Simulation summary

Br₃PuRb (Pnma) / r2SCAN+U / energy above hull 0.0 meV/atom / density 5.34 g/cm³
CaSeSrTe (R3m) / DFT (PBEsol) / elastic Debye temperature 257.2 K
IrPt2Zn4 (Cmmm) / r2SCAN meta-GGA / interband ε2 (0.5 eV) 67 / interband ε2 (0.75 eV) 42 / interband ε2 (1 eV) 41 / interband ε2 (1.25 eV) 37 / interband ε2 (1.5 eV) 26 / interband ε2 (2 eV) 20
Fe₇O₁₆Si₄ (P2₁/c) / r2SCAN+U / nearest neighbours (Si–O) 1.61 Å / nearest neighbours (Fe–O) 1.96 Å
Ca₄N₁₂P₆S (I4̄3m) / r2SCAN shifted to the HSE06 gap / refractive index at long wavelengths 1.92 / electronic permittivity 3.69 / refractive index at 589 nm 1.95 / Abbe number 39 / onset of direct absorption at 1 per μm 6.02 eV / theoretical onset above band gap 0.51 eV
BaNd2CoS5 (I4/mcm), (101) surface, ending in half a plane of S over Nd, from the bulk band edges / r2SCAN meta-GGA (remark: 4f levels left out) / surface ionization energy 5.61 eV
cerium(III) nitride (CeN) (P6₃mc) / r2SCAN meta-GGA / density 6.50 g/cm³ / energy above competing phases 175 meV/atom / cohesive energy 5.91 eV/atom [experiment: CeN (Fm-3m): density 8.09 g/cm³ (X-ray density), cohesive energy 293 kcal/mol (six-coordinate structure)]
PdS₂Ti (P1̄) / r2SCAN+rVV10 / formation energy -1.14 eV per atom